DFT results

When FeAsO<sub>3</sub> (R-3) is calculated with r²SCAN+U+rVV10, the cell volume (hexagonal axes) is 401.4 Å³, the number of atoms in the cell is 30 and the volume per atom is 13.38 Å³.